Computed values

compound, space group, method, result
InSb3S6, "P2_1/m, monoclinic", r2SCAN+D3(BJ), theoretical direct band gap 0.954 eV
Sr2Ca4TeSe2S3, "C2, monoclinic", r2SCAN+D3(BJ), hole eff. mass (directional harmonic avg.) 0.500 m_0
Sc4IrPd2Ag, "R-3m, rhombohedral", r2SCAN, n(Sc 3d) per atom summed over filled states 1.8; mean energy of the filled scandium 3d states measured from the Fermi level -2.42 eV; n(Ir 5d) per atom summed over filled states 8.1; mean energy of the filled iridium 5d states measured from the Fermi level -2.99 eV; n(Pd 4d) per atom summed over filled states 9.3; mean energy of the filled palladium 4d states measured from the Fermi level -3.63 eV
BiXeF7, "P2_1/c, monoclinic", r2SCAN+rVV10, formation energy -1.56 eV atom⁻¹